DFT results

compound, method, valence offset (film less substrate) [eV], conduction offset (film less substrate) [eV]
In₄Sn₃O₁₂(011̄) (P1̄) on a zirconium disulfide (0001) (P3̄m1) substrate, r2SCAN+rVV10 with HSE06 band edges, -1.16, -0.0552
R3m MoS2(0001) on P212121 BaSiO3(001), r2SCAN+rVV10 with HSE06 band edges, 1.21, -3.84